Calculated properties

Crystal	Symmetry	Functional	Volume [Å^3/atom]
Mg₃BiSb	#156	HSE06	26.9